DFT results

Q: What does r2SCAN with HSE06 band edges give for a $\mathrm{V_{O}}$ center in ordered Hf$_{0.5}$Ti$_{0.5}$O$_2$ (#13) (Wyckoff site 4g, x = 0.24, y = 0.08, z = 0.59) (remark: further charges may be stable)?
A: The E$_{ZPL}$ (hole capture, initial charge +1) is 3.73 eV, the relaxation energy for hole capture in charge state +1 is 0.84 eV, the avg. phonon energy (h⁺ capture at q = +1) is 72 meV, the lower bound on the HR factor for hole capture at charge +1 is 11.6, the classical energy barrier for hole capture by multiphonon emission at charge +1 is 2.49 eV and the peak emission energy E$_{em}$ for hole capture at charge +1 (if radiative) is 2.89 eV.

Q: What does r2SCAN meta-GGA give for Mo$_4$InK$_5$O$_{16}$ (#15)?
A: The mean Bader charge on potassium atoms is 0.88 e, the mean Bader charge on indium atoms is 2.07 e, the mean Bader charge on molybdenum atoms is 2.70 e and the mean Bader charge on oxygen atoms is -1.08 e.

Task: estimate the HSE06 hybrid DFT result for IrPdSr$_3$O$_6$ (111) (#15) (terminated by Sr over Sr and 2 O, from the bulk band edges).
Answer: surface electron affinity 1.54 eV

Q: What does r2SCAN+rVV10 give for C$_{19}$H$_{14}$F$_3$N$_3$ (#2)?
A: The mean Bader charge on carbon atoms is 0.27 e, the mean Bader charge on hydrogen atoms is 0.06 e, the mean Bader charge on nitrogen atoms is -1.30 e and the mean Bader charge on fluorine atoms is -0.68 e.

Q: What does r2SCAN meta-GGA give for Cd$_2$NaFr$_3$F$_9$ (#164)?
A: The mean Bader charge on francium atoms is 0.94 e, the mean Bader charge on sodium atoms is 0.91 e, the mean Bader charge on cadmium atoms is 1.56 e and the mean Bader charge on fluorine atoms is -0.76 e.

Q: What does r2SCAN meta-GGA give for CoTe5 (P2/m) (remark: doubtful)?
A: The DOS near E$_F$ (about ±0.2 eV) is 0.467 states/eV per atom.

Q: What does PET-OMAD-S+D3(BJ) (machine-learned potential) give for RbLi2BN2 (I4/mmm)?
A: The formation enthalpy is -0.85 eV per atom.

Task: estimate the r2SCAN meta-GGA result for Ga$_5$CuPd$_6$ (#10).
Answer: (ρλ)_max (worst transport axis) 9.39 ×10⁻¹⁶ Ω m²